formula  functional  remark  result
WSi2(001) (I4/mmm)/BiScO3(010) (Cc)  r2SCAN+rVV10  this method failed a lab check: work of separation  separation work 2.36 J/m^2
Fm-3m TbAs(100) on Fm-3m Th(100)  r2SCAN+rVV10  -  separation work 1.71 J/m^2; shortest nearest-neighbor distance across the interface 2.98 Å; work function difference (TbAs minus Th) 0.349 eV
HfTe2(0001) (P-3m1)/Cu(111) (Fm-3m), coincidence cell 2  r2SCAN+rVV10  -  separation work 1.05 J/m^2; shortest nearest-neighbor distance across the interface 2.54 Å; work function difference (HfTe2 minus Cu) -0.191 eV
Fm-3m CoSi2(110) on I41/a SrMoO4(001)  r2SCAN+rVV10  this method failed a lab check: work of separation  separation work 0.63 J/m^2
Cr(111) (Im-3m)/Pd2Si(10-10) (P-62m)  r2SCAN+rVV10  -  separation work 3.96 J/m^2; shortest nearest-neighbor distance across the interface 2.45 Å; work function difference (Cr minus Pd2Si) -0.906 eV
NbAs(101) (I4_1md)/PdSe2(001) (Pbca)  r2SCAN+rVV10  this method failed a lab check: work of separation  separation work 1.65 J/m^2
NbO(100) (Pm-3m)/Cu(110) (Fm-3m), coincidence cell 2  r2SCAN+rVV10  -  separation work 3.15 J/m^2; shortest nearest-neighbor distance across the interface 2.15 Å; work function difference (NbO minus Cu) -1.20 eV
CaF2(111) (Fm-3m)/YOF(01-12) (R-3m), coincidence cell 2  r2SCAN+rVV10  -  separation work 1.47 J/m^2; shortest nearest-neighbor distance across the interface 2.32 Å; interface dipole potential -0.305 eV
ZnAs(100) (Pbca)/Bi4Ge3O12(100) (I-43d)  r2SCAN+rVV10  -  separation work 0.85 J/m^2; shortest nearest-neighbor distance across the interface 1.80 Å; interface dipole potential -0.38 eV
Pm-3m BaMoO3(100) on P4/mmm MnPt(001)  r2SCAN+rVV10  -  separation work 2.94 J/m^2; shortest nearest-neighbor distance across the interface 1.93 Å; work function difference (BaMoO3 minus MnPt) -1.31 eV
NbO(100) (Pm-3m)/V2AlC(0001) (P6_3/mmc)  r2SCAN+rVV10  -  separation work 4.46 J/m^2; shortest nearest-neighbor distance across the interface 2.23 Å; work function difference (NbO minus V2AlC) -1.83 eV
Pt(111) on Bi2O3(010) (bismite structure)  r2SCAN+rVV10  this method failed a lab check: a work of adhesion's change between two substrates  ideal work of separation (W_sep) 1.01 J/m^2; min(W_sep, 2γ_metal) 1.01 J/m^2; contact angle (CA) 121 deg
P63/mmc Ti3Al(0001) on F-43m CuBr(110)  r2SCAN+rVV10  this method failed a lab check: work of separation  separation work 2.45 J/m^2
Rh(001) bonded to Sr2TiO4(001)  r2SCAN+rVV10  this method failed a lab check: a work of adhesion's change between two substrates  ideal work of separation (W_sep) 1.32 J/m^2; min(W_sep, 2γ_metal) 1.32 J/m^2; contact angle (CA) 125 deg
ThIr5(0001) (P6/mmm)/SrN2O6(111) (Pa-3)  r2SCAN+rVV10  this method failed a lab check: work of separation  separation work 0.73 J/m^2
Nb2AlC(0001) (P6_3/mmc)/AlInP2(112) (P-4m2) [zincblende (110)], coincidence cell 3  r2SCAN+rVV10  this method failed a lab check: work of separation  separation work 3.13 J/m^2
Ag(111) on N-ended Ti3AlN(111) (antiperovskite structure)  r2SCAN+rVV10  -  ideal work of separation (W_sep) 1.93 J/m^2; min(W_sep, 2γ_metal) 1.93 J/m^2; contact angle (CA) 56 deg; interfacial distance 1.76 Å
La2O2S(01-11) (P-3m1)/InSb(110) (F-43m)  r2SCAN+rVV10  -  separation work 0.339 J/m^2; shortest nearest-neighbor distance across the interface 2.23 Å; interface dipole potential -0.708 eV
Pt(111) bonded to BeO(11−20)  r2SCAN+rVV10  this method failed a lab check: a work of adhesion's change between two substrates  ideal work of separation (W_sep) 0.850 J/m^2; min(W_sep, 2γ_metal) 0.846 J/m^2; contact angle (CA) 127 deg
MoSe2(0001) (P6_3/mmc)/BaPdS2(010) (Cmcm)  r2SCAN+rVV10  -  separation work 0.437 J/m^2; shortest nearest-neighbor distance across the interface 3.51 Å; interface dipole potential 0.858 eV
CuAu(101) bonded to WB(110)  r2SCAN+rVV10  -  ideal work of separation (W_sep) 2.52 J/m^2; min(W_sep, 2γ_metal) 2.52 J/m^2; contact angle (CA) 38 deg; interfacial distance 1.89 Å
Ti(10-11) (P6_3/mmc)/Ge(100) (Fd-3m)  r2SCAN+rVV10  this method failed a lab check: work of separation  separation work 3.18 J/m^2
P21/m ZrTe3(001) on F-43m GaSb(100)  r2SCAN+rVV10  this method failed a lab check: work of separation  separation work 0.391 J/m^2
RbO(011) (Immm)/Mg2Ge(110) (Fm-3m)  r2SCAN+rVV10  -  separation work 0.31 J/m^2; shortest nearest-neighbor distance across the interface 3.53 Å; interface dipole potential -1.78 eV
AlB2(10-11) (P6/mmm)/Sr2Nb2O7(010) (Cmc2_1)  r2SCAN+rVV10  this method failed a lab check: work of separation  separation work 1.35 J/m^2
LaPb3(111) (Pm-3m)/Ge(111) (Fd-3m)  r2SCAN+rVV10  this method failed a lab check: work of separation  separation work 1.73 J/m^2
In(101) (I4/mmm)/Co2Si(001) (Pnma)  r2SCAN+rVV10  -  separation work 2.40 J/m^2; shortest nearest-neighbor distance across the interface 2.54 Å; work function difference (In minus Co2Si) -0.782 eV
Pm-3n Mo3Ge(100) on R-3c ScBO3(10-14)  r2SCAN+rVV10  this method failed a lab check: work of separation  separation work 1.00 J/m^2
TiO(001) (C2/m)/Al6Ge5(11-20) (R-3c)  r2SCAN+rVV10  this method failed a lab check: work of separation  separation work 2.21 J/m^2
P-4m2 AlInAs2(001) [zincblende (100)] on C2/c V2Se9(110)  r2SCAN+rVV10  -  separation work 0.61 J/m^2; shortest nearest-neighbor distance across the interface 2.49 Å; interface dipole potential -0.64 eV
GeSb2Te4(0001) (R-3m)/Bi2Te2S(0001) (R-3m)  r2SCAN+rVV10  -  separation work 0.32 J/m^2; shortest nearest-neighbor distance across the interface 3.91 Å
Al2O3(100) (C2/m)/La2Si2O7(001) (P2_1/c)  r2SCAN+rVV10  -  separation work 1.09 J/m^2; shortest nearest-neighbor distance across the interface 1.84 Å; interface dipole potential 0.81 eV